{"compound": "WReSe4", "space_group": "Pmmn", "system": "free-standing 2D crystal, 1 layer", "method": "r2SCAN+D3(BJ)", "mean nearest-neighbour (NN) spacing [Å]": 2.508, "geometric thickness (center to center of the outermost atoms) [Å]": 3.560, "cell length a [Å]": 3.232, "lattice parameter b [Å]": 5.761}
{"compound": "SrNi4P2", "system": "(001) thin film, about 9 Å thick (on the ordered crystal's own axes), with Ca for the outermost Sr", "method": "PBEsol", "mean nearest-neighbour (NN) spacing [Å]": 2.327, "geometric thickness (center to center of the outermost atoms) [Å]": 7.540, "d_NN between a substituted site and the rest of the film [Å]": 2.803}